Calculated properties

When La3SbAs2 [#71] is calculated with r²SCAN+rVV10, the elastic constant (C44) is 27.5 GPa, the elastic constant (C55) is 67.1 GPa and the elastic constant (C66) is 28.2 GPa.

When Ba3Te2F2 [C2/m] is calculated with r²SCAN+rVV10, the elastic constant (C44) is 32.8 GPa, the elastic constant (C55) is 16.7 GPa, the elastic constant (C66) is 8.5 GPa, the elastic constant (C15) is 1.2 GPa, the elastic constant (C25) is -2.2 GPa and the elastic constant (C35) is -10.2 GPa.

We ran r²SCAN+rVV10 on Sb2TeS2 [R3m] and found that its elastic constant (C11) is 91.1 GPa, its elastic constant (C12) is 30.9 GPa, its elastic constant (C13) is 19.9 GPa, its elastic constant (C33) is 39.0 GPa, its elastic constant (C44) is 17.6 GPa and its elastic constant (C14) is -9.1 GPa.

We ran r2SCAN on SrCr6S8 [#148] and found that its elastic constant (C11) is 90.0 GPa, its elastic constant (C12) is 26.0 GPa, its elastic constant (C13) is 37.5 GPa, its elastic constant (C33) is 150 GPa, its elastic constant (C44) is 31.8 GPa and its elastic constant (C14) is 8.0 GPa.

When Li2Pr2Ge3 [Cmcm] is calculated with r2SCAN, the elastic constant (C11) is 130 GPa, the elastic constant (C12) is 29.4 GPa, the elastic constant (C13) is 45.1 GPa, the elastic constant (C22) is 148 GPa, the elastic constant (C23) is 27.5 GPa and the elastic constant (C33) is 108 GPa.

When Li2CuO2 [C2/m] is calculated with r2SCAN, the elastic constant (C11) is 124 GPa, the elastic constant (C12) is 41.1 GPa, the elastic constant (C13) is 63.3 GPa, the elastic constant (C22) is 295 GPa, the elastic constant (C23) is 71.4 GPa and the elastic constant (C33) is 215 GPa.

We ran r2SCAN on Fe2C2N3H3F5 [#15] and found that its elastic constant (C11) is 80.0 GPa, its elastic constant (C12) is 40.3 GPa, its elastic constant (C13) is 49.9 GPa, its elastic constant (C22) is 112 GPa, its elastic constant (C23) is 46.9 GPa and its elastic constant (C33) is 80.8 GPa.

We ran r²SCAN+rVV10 on AuZrF6 [#2] and found that its elastic constant (C45) is 9.7 GPa, its elastic constant (C46) is -2.9 GPa and its elastic constant (C56) is 9.5 GPa.